Task: estimate the PET-OMat-S (machine-learned potential) result for RbIrSe2 [P-3m1].
Answer: volume of the conventional unit cell 100.3 Å³ and number of formula units Z 1